Crystal  Symmetry  Theory  EFG tensor eigenvalue V_zz for B [×10²¹ V/m²]  EFG asymmetry parameter η at the B site  Size of the B NMR quadrupolar coupling C_Q [MHz]  Highest pure quadrupole resonance frequency of boron [MHz]
V3O2(BO3)  P21212  r²SCAN+U  2.72  0.00  2.67  1.33